Simulation summary

tetragonal LaGeSe (P4/nmm) / r2SCAN meta-GGA / net magnetic moment per f.u.: 0.00 Bohr magnetons
orthorhombic Na$_4$ICl$_3$ (Cmcm) / DFT (PBE) / net magnetic moment per f.u.: 0.00 Bohr magnetons